Computed values

crystal	space group	theory	result
orthorhombic SbSeBr	#62	r2SCAN+D4	conventional cell volume (12 atoms) 352.3 Å³
cubic CdSe	#216	MS2	conventional cell volume (Z = 4) 228.3 Å³
hexagonal Ti2AlN	#194	OFR2	conventional cell volume (Z = 2) 103.4 Å³
triclinic Zn2GeSiSb3As	#1	DFT-PBEsol	conventional cell volume 208.2 Å³; number of formula units Z 1
tetragonal LaAgW2O8	#82	DFT-PBEsol	conventional cell volume (Z = 2) 328.4 Å³; volume per atom 13.68 Å³
GaSb	-	DFT-r2SCAN	conventional cell volume (8 atoms) 230.5 Å³
monoclinic Rb2TeO2F4	#12	DFT-r2SCAN	conventional cell volume (18 atoms) 304.2 Å³
orthorhombic Mg2Cd3S2Te3	#44	DFT-PBEsol	conventional cell volume 588.9 Å³; number of atoms in the cell 20; volume per atom 29.45 Å³